DFT results

| Compound | Space group | Method | Result |
|---|---|---|---|
| Ga5Co6Fe | Cmmm | r²SCAN | percent change in lattice parameter a per 1% change in volume 0.34; relative change in lattice constant b (%) for a volume expansion of 1% 0.35; percent c-axis strain at 1% volumetric strain 0.30 |
| La2NiO4 | I4/mmm | r²SCAN+U | percent change in lattice parameter a per 1% change in volume 0.36; percent c-axis strain at 1% volumetric strain 0.27 |
| TiMgN2 | Pnma | r²SCAN | percent change in lattice parameter a per 1% change in volume 0.37; relative change in lattice constant b (%) for a volume expansion of 1% 0.30; percent c-axis strain at 1% volumetric strain 0.33 |